Q: What does r2SCAN give for ZrSnS2 (R-3m)?
A: The Zr 4d PDOS at E_F (states/eV/Zr atom) is 1.05, the Sn 5s PDOS at E_F (states/eV/Sn atom) is 0.070, the Sn 5p PDOS at E_F (states/eV/Sn atom) is 0.54 and the S 3p PDOS at E_F (states/eV/S atom) is 0.11.

Q: What does r2SCAN give for Li3NdSb2 (P-3m1)?
A: The Nd 5d PDOS at E_F (states/eV/Nd atom) is 0.062, the Sb 5s PDOS at E_F (states/eV/Sb atom) is 0.00 and the Sb 5p PDOS at E_F (states/eV/Sb atom) is 0.012.